Simulation summary

We ran r²SCAN+rVV10 on GeSbSeS glass (atomic ratio Ge:Sb:Se:S = 20:26:5:49) (remark: a learned potential made the glass) and found that its dens. is 3.95 g/cc.